First-principles data

L11 CuPt by DFT (r2SCAN) => cell volume (hexagonal axes, 6 atoms) 81.66 Å³
trigonal Al<sub>2</sub>ScLaO<sub>6</sub> (P-3m1) by DFT (r2SCAN) => cell volume (10 atoms) 118.4 Å³
cubic NiV<sub>3</sub> (Pm-3n) by DFT (r2SCAN) => cell volume (Z = 2) 99.92 Å³
orthorhombic Sn<sub>7</sub>C (Pmm2) by DFT (PBEsol) => cell volume 232.7 Å³, number of formula units Z 1, volume per atom 29.09 Å³
CoAlF6 (R-3) by DFT (PBEsol) => cell volume (hexagonal axes, Z = 3) 277.2 Å³, volume per atom 11.55 Å³
orthorhombic GaGd<sub>4</sub>SbS<sub>9</sub> (Aea2) by DFT (PBE) => cell volume 2731 Å³, number of atoms in the cell 120, volume per atom 22.76 Å³
monoclinic SnCdCu<sub>2</sub>SeS<sub>3</sub> (Cm) by DFT (r2SCAN) => cell volume (Z = 2) 351.8 Å³
trigonal Bi<sub>2</sub>SbSe<sub>3</sub> (P3m1) by PBE+D3(BJ) => cell volume 339.8 Å³, number of atoms in the cell 12
orthorhombic Y<sub>2</sub>SiTe (Cmcm) by hybrid DFT (HSE06) => cell volume (Z = 4) 402.4 Å³
orthorhombic IrSr<sub>2</sub>O<sub>5</sub> (Pnma) by DFT (r2SCAN) => cell volume 433.0 Å³, number of formula units Z 4
YTa2Ga4 (I4/mmm) by DFT (r2SCAN) => cell volume (14 atoms) 248.8 Å³, volume per atom 17.77 Å³
Sc6RhCu2 (Immm) by DFT (r2SCAN) => cell volume (36 atoms) 702.0 Å³, volume per atom 19.50 Å³